Simulation summary

Ca₃Mg₂Ni₂As₄ (#164); r²SCAN; mean local plus induced spin moment per Ni atom: 0.34 μ_B
Co2RhAl3 (P4/mmm); r²SCAN; mean local plus induced spin moment per Co atom: 0.41 μ_B
RbMnInCl₄ (#11); r²SCAN+U+rVV10; mean local plus induced spin moment per Mn atom: 5 μ_B
CaFeIrP2 (I-4m2); r²SCAN (remark: The state that began with all its spins parallel has lost its moments, and lies 33 meV per spin above this order in r2SCAN, which is far less than parallel spins do in the model. So its spins don't follow the model, and none of these values can be relied on); mean local plus induced spin moment per Fe atom: 1.86 μ_B
YTi₂Si₂ (#139); r²SCAN; mean local plus induced spin moment per Ti atom: 0.91 μ_B
Sc2RhPt9 (P4/mmm); r²SCAN; mean local plus induced spin moment per Rh atom: 1.93 μ_B
In₂AlMoO₆ (#146); r²SCAN+U; mean local plus induced spin moment per Mo atom: 3 μ_B
Li₂Ag(CO₃)₂ (#2); r²SCAN; mean local plus induced spin moment per Ag atom: 1 μ_B
CaEu(OH)₂Br₂ (#156); r²SCAN+U; mean local plus induced spin moment per Eu atom: 6.99 μ_B
Mg2ScCr3Se8 (R-3m); r²SCAN; mean local plus induced spin moment per Cr atom: 3 μ_B
MnAsSe (#14); r²SCAN; mean local plus induced spin moment per Mn atom: 4 μ_B
CrTa₂F₁₂ (#2); r²SCAN+U+rVV10; mean local plus induced spin moment per Cr atom: 4 μ_B